Computed values

CaGa2Al (space group Pnma), (001) surface, 5.6 Å film; DFT-r2SCAN; mean nearest-neighbour (NN) spacing 2.691 Å; film thickness (nucleus to nucleus) 3.885 Å; shortest interatomic distance 2.546 Å